First-principles data

- junction between SiGe (Ge fraction 0.96875) and SiGe (Ge fraction 0.5625) grown on Si0.5Ge0.5(001): HSE06 + SOC CBO (Si0.4375Ge0.5625 relative to Si0.03125Ge0.96875) -0.179 eV, VBO (Si0.03125Ge0.96875 relative to Si0.4375Ge0.5625) 0.426 eV, computed E_g(Si0.03125Ge0.96875) 0.719 eV, computed E_g(Si0.4375Ge0.5625) 0.966 eV
- KNbO3/PbTiO3 on KTaO3(001): a dielectric-dependent hybrid + SOC (remark: this method failed a lab check: barrier for electrons) CBO (PbTiO3 relative to KNbO3) 0.484 eV